Simulation summary

formula  symmetry  method  result
Cl8 Hg2 Ni1 Tl2  P-1  r2SCAN+U+rVV10  average atomic basin volume of thallium from Bader analysis 28.8 Å3; average atomic basin volume of mercury from Bader analysis 22.4 Å3; average atomic basin volume of nickel from Bader analysis 11.8 Å3; average atomic basin volume of chlorine from Bader analysis 28.0 Å3
ZrPd12Al3  P4/mmm  r²SCAN  average atomic basin volume of zirconium from Bader analysis 12.2 Å3; average atomic basin volume of palladium from Bader analysis 16.9 Å3; average atomic basin volume of aluminum from Bader analysis 7.6 Å3
Ag1 Cs1 O8 Tc2  C2/m  r²SCAN  average atomic basin volume of cesium from Bader analysis 35.4 Å3; average atomic basin volume of silver from Bader analysis 18.5 Å3; average atomic basin volume of technetium from Bader analysis 10.9 Å3; average atomic basin volume of oxygen from Bader analysis 16.9 Å3
Mo2 Na1 O8 Pu1  I-4  r2SCAN+U  average atomic basin volume of sodium from Bader analysis 8.3 Å3; average atomic basin volume of plutonium from Bader analysis 17.4 Å3; average atomic basin volume of molybdenum from Bader analysis 9.7 Å3; average atomic basin volume of oxygen from Bader analysis 14.3 Å3
C8H9N3O3  P2_1  r2SCAN+rVV10  average atomic basin volume of carbon from Bader analysis 9.6 Å3; average atomic basin volume of hydrogen from Bader analysis 5.1 Å3; average atomic basin volume of oxygen from Bader analysis 16.4 Å3; average atomic basin volume of nitrogen from Bader analysis 11.6 Å3
Au2 Rh2 Y5  Cmce  r²SCAN  average atomic basin volume of yttrium from Bader analysis 16.4 Å3; average atomic basin volume of rhodium from Bader analysis 29.9 Å3; average atomic basin volume of gold from Bader analysis 35.8 Å3
Ba2Pt3CuGa4  P-4m2  r²SCAN  average atomic basin volume of barium from Bader analysis 24.2 Å3; average atomic basin volume of platinum from Bader analysis 26.5 Å3; average atomic basin volume of copper from Bader analysis 17.0 Å3; average atomic basin volume of gallium from Bader analysis 16.1 Å3
Al1 Am2 O6 Ta1  I4/m  r²SCAN  average atomic basin volume of aluminum from Bader analysis 3.2 Å3; average atomic basin volume of americium from Bader analysis 18.2 Å3; average atomic basin volume of tantalum from Bader analysis 9.0 Å3; average atomic basin volume of oxygen from Bader analysis 11.6 Å3
As3 Co2 Na1 O10  P-1  r2SCAN+U  average atomic basin volume of sodium from Bader analysis 9.1 Å3; average atomic basin volume of cobalt from Bader analysis 9.3 Å3; average atomic basin volume of arsenic from Bader analysis 7.6 Å3; average atomic basin volume of oxygen from Bader analysis 14.9 Å3
C14H11F2N3S  P-1  r2SCAN+rVV10  average atomic basin volume of carbon from Bader analysis 9.2 Å3; average atomic basin volume of hydrogen from Bader analysis 6.1 Å3; average atomic basin volume of nitrogen from Bader analysis 17.7 Å3; average atomic basin volume of sulfur from Bader analysis 24.8 Å3; average atomic basin volume of fluorine from Bader analysis 15.2 Å3
Cr1 Ti1 W6  P4/mmm  r²SCAN  average atomic basin volume of titanium from Bader analysis 9.2 Å3; average atomic basin volume of tungsten from Bader analysis 17.0 Å3; average atomic basin volume of chromium from Bader analysis 11.1 Å3
Ag2 Pd1 Sr4  C2/m  r²SCAN  average atomic basin volume of strontium from Bader analysis 27.6 Å3; average atomic basin volume of palladium from Bader analysis 50.6 Å3; average atomic basin volume of silver from Bader analysis 41.7 Å3
B8 O1  Cm  r²SCAN  average atomic basin volume of boron from Bader analysis 6.9 Å3; average atomic basin volume of oxygen from Bader analysis 11.2 Å3
NiSc7Cl12  R-3  r²SCAN  average atomic basin volume of nickel from Bader analysis 26.2 Å3; average atomic basin volume of scandium from Bader analysis 11.1 Å3; average atomic basin volume of chlorine from Bader analysis 29.6 Å3
Ca1 Cd2 Sb2  P-3m1  r2SCAN+rVV10  average atomic basin volume of calcium from Bader analysis 15.3 Å3; average atomic basin volume of cadmium from Bader analysis 23.5 Å3; average atomic basin volume of antimony from Bader analysis 39.8 Å3
Cu3 La6 O16 Sr2 Ti1  Cmmm  r2SCAN+U  average atomic basin volume of strontium from Bader analysis 16.6 Å3; average atomic basin volume of lanthanum from Bader analysis 18.0 Å3; average atomic basin volume of copper from Bader analysis 8.3 Å3; average atomic basin volume of titanium from Bader analysis 6.5 Å3; average atomic basin volume of oxygen from Bader analysis 13.0 Å3
Ga1 Ti2  P6_3/mmc  r²SCAN  average atomic basin volume of titanium from Bader analysis 12.9 Å3; average atomic basin volume of gallium from Bader analysis 22.5 Å3
Ni4 O5 Zn1  Immm  r2SCAN+U  average atomic basin volume of zinc from Bader analysis 8.2 Å3; average atomic basin volume of nickel from Bader analysis 8.4 Å3; average atomic basin volume of oxygen from Bader analysis 10.2 Å3
Cr1 Ir2 Mo1  Pmm2  r²SCAN  average atomic basin volume of molybdenum from Bader analysis 12.4 Å3; average atomic basin volume of chromium from Bader analysis 9.6 Å3; average atomic basin volume of iridium from Bader analysis 17.4 Å3
K2Pt(CN)4Cl2  P21/c  r²SCAN  average atomic basin volume of potassium from Bader analysis 21.1 Å3; average atomic basin volume of platinum from Bader analysis 14.3 Å3; average atomic basin volume of carbon from Bader analysis 10.8 Å3; average atomic basin volume of nitrogen from Bader analysis 22.4 Å3; average atomic basin volume of chlorine from Bader analysis 33.6 Å3
O6 Sr3 V1  Cmc2_1  r²SCAN  average atomic basin volume of strontium from Bader analysis 17.5 Å3; average atomic basin volume of vanadium from Bader analysis 7.7 Å3; average atomic basin volume of oxygen from Bader analysis 17.7 Å3
Ga1 Nb1 Rh1  P6_3/mmc  r²SCAN  average atomic basin volume of niobium from Bader analysis 13.9 Å3; average atomic basin volume of rhodium from Bader analysis 18.0 Å3; average atomic basin volume of gallium from Bader analysis 13.3 Å3
Nb3SBrCl6  P3m1  r2SCAN+rVV10  average atomic basin volume of niobium from Bader analysis 13.0 Å3; average atomic basin volume of sulfur from Bader analysis 24.7 Å3; average atomic basin volume of bromine from Bader analysis 29.2 Å3; average atomic basin volume of chlorine from Bader analysis 25.9 Å3
Ta3AuC2  P63/mmc  r²SCAN  average atomic basin volume of tantalum from Bader analysis 12.1 Å3; average atomic basin volume of gold from Bader analysis 22.6 Å3; average atomic basin volume of carbon from Bader analysis 11.4 Å3